Task: estimate the r²SCAN result for AgPtMg4 in C2/m, monoclinic.
Answer: average Mg Bader charge 1.46 e, average Pt Bader charge -3.50 e and average Ag Bader charge -2.33 e

Task: estimate the r²SCAN result for ScHf2Zr3 in P-62m.
Answer: average Sc Bader charge 1.22 e, average Hf Bader charge -0.63 e and average Zr Bader charge 0.04 e

Task: estimate the r2SCAN+rVV10 result for PaCe2Rb3Te6 in C2/m, monoclinic.
Answer: average Rb Bader charge 0.78 e, average Ce Bader charge 1.68 e, average Pa Bader charge 1.87 e and average Te Bader charge -1.26 e

Task: estimate the r2SCAN+rVV10 result for GaIn2RbI8 in P-3, trigonal.
Answer: average Rb Bader charge 0.90 e, average In Bader charge 1.14 e, average Ga Bader charge 0.57 e and average I Bader charge -0.47 e

Task: estimate the r²SCAN result for Pt3VTa2 in Pmma, orthorhombic.
Answer: average Ta Bader charge 1.23 e, average V Bader charge 1.11 e and average Pt Bader charge -1.19 e

Q: What does r²SCAN give for Ti4ZrN2 in R-3m, rhombohedral?
A: The average Zr Bader charge is -0.13 e, the average Ti Bader charge is 1.01 e and the average N Bader charge is -1.95 e.

Task: estimate the r²SCAN result for Al4Ir5Zr in P4/mmm, tetragonal.
Answer: average Zr Bader charge 1.66 e, average Ir Bader charge -2.15 e and average Al Bader charge 2.27 e

Q: What does r²SCAN give for Sc3HfIn4 in Pmma?
A: The average Sc Bader charge is 1.24 e, the average Hf Bader charge is 0.66 e and the average In Bader charge is -1.09 e.